Calculated properties

PaOBr (space group R-3m) was studied in r2SCAN+rVV10, where its conduction-band effective mass parallel to the ab plane equals 2.4 m0. Within r2SCAN+rVV10, triclinic KO₈ (space group P1) is found to have an effective electron mass at 19° to the [110] direction of 1.8 m0, an effective electron mass at 6° to the [11̄1̄] direction of 6.1 m0 and an effective electron mass at 10° to the [101] direction of 11 m0. orthorhombic BrCsCuF₂ (space group Cmcm) was studied in DFT-r2SCAN, where its electron effective mass along a equals 1.5 m0 and its electron effective mass me* along the c direction equals 4.2 m0. hexagonal calcium niobium oxide (CaNb₄O₁₁) (space group P6₃22) was studied in DFT-r2SCAN, where its conduction-band effective mass parallel to the ab plane equals 15 m0 and its electron effective mass me* along the c direction equals 1.1 m0.